## MoCuO$_{4}$-III
optB88-vdW results
remark: not the ground state
DOS near E$_{F}$ (about ±0.4 eV): 0.345 states/eV per atom
largest on-site spin moment: 0.000 μ_B

## Y3Cu2Ga9 (space group Immm)
r2SCAN results
net spin moment: 0.00 μB per atom

## CuBiO$_{2}$F (space group P4mm)
r2SCAN results
largest atomic magnetic moment: 0.59 μ_B
magnetization: 0.00 T
FM stabilisation energy against the most favourable competing order: -71 meV per magnetic atom

## NbV3O8 (space group Cmmm)
r²SCAN+U results
net spin moment: 0.33 μB per atom

## Bi$_{2}$WTi$_{4}$ (space group I4/mcm)
r2SCAN results
3d-projected local density of states at the Fermi level per eV per titanium atom: 0.55
5d-projected local density of states at the Fermi level per eV per tungsten atom: 0.10
6s-projected local density of states at the Fermi level per eV per bismuth atom: 0.004
6p-projected local density of states at the Fermi level per eV per bismuth atom: 0.091

## TaGaSrO$_{5}$ (space group C2/c), iron substituting for tantalum (FeTa)
r²SCAN with HSE06 band edges results
ε(2−/3−) − E$_{v}$: 4.87 eV

## Pm-3n Nb3Pt(100) on F-43m BeTe(110)
r²SCAN+rVV10 results
remark: this method failed a lab check: work of separation
work of separation: 1.79 J/m²

## Ba2CuTe2F2 (space group P-4m2)
r²SCAN+rVV10 results
cell volume per atom: 24.9 Å³/atom

## AlGaSb$_{2}$ (space group P$\bar{4}$m2), silicon substituting for gallium (SiGa), Δμ at the growth limit of lowest defect ΔH$_{f}$
r²SCAN+rVV10 with HSE06 band edges results
defect formation energy with E$_{F}$ halfway between the VBM and CBM: 0.76 eV

## Pt$_{8}$Sb (301) (space group I4/mmm)
r2SCAN results
molecular H$_{2}$O adsorption energy (DFT, r2SCAN): -0.39 eV

## CrMg$_{14}$CaO$_{16}$ (space group Pmmm)
r²SCAN+U shifted to the HSE06 gap results
calculated absorption onset relative to the band gap: 0.94 eV
absorption threshold for vertical transitions at α = 10 μm⁻¹: 3.10 eV
direct optical absorption coefficient α at λ = 589 nm: 0.00 per μm
ideal solar conversion efficiency of a 0.5 micron thick PV cell without phonon-assisted absorption: 2.4 %

## NbErBa$_{2}$O$_{6}$ (space group Fm$\bar{3}$m)
r2SCAN results
Nb–O nearest-neighbor distance: 2.00 Å
Er–O nearest-neighbor distance: 2.21 Å
Ba–O nearest-neighbor distance: 2.98 Å

## NpCs$_{3}$O$_{2}$Cl$_{4}$ (space group C2/c)
r²SCAN+rVV10 results
elastic stiffness C11: 27.7 GPa
elastic stiffness C12: 15.8 GPa
elastic stiffness C13: 16.3 GPa
elastic stiffness C22: 25.8 GPa
elastic stiffness C23: 13.1 GPa
elastic stiffness C33: 27.3 GPa

## Ta$_{2}$O$_{5}$-ZrO$_{2}$-HfO$_{2}$ glass (26.4 mol% ZrO$_{2}$ and 18.6 mol% HfO$_{2}$, balance Ta$_{2}$O$_{5}$)
r2SCAN results
remark: a learned potential made the glass
DC dielectric constant: 19.665

## Pt$_{12}$NbTi$_{3}$ (space group P4/mmm)
r2SCAN results
ħω_p (intraband, unscreened): 2.67 eV
minimum unscreened ħω_p over polarizations: 2.20 eV
percentage of solar radiation absorbed by an opaque slab: 41 %
light transmittance τ$_{v}$ of a 10 nm layer: 10 %
width of the hyperbolic region: 0.00 eV
mean ε2 over 800–2500 nm (interband only, no Drude term): 30

## Ga$_{2}$CuY (space group Cmcm)
r2SCAN results
reflectance at 450 nm: 44 %
reflectance at 550 nm: 46 %
reflectance at 633 nm: 48 %
reflectance at 650 nm: 50 %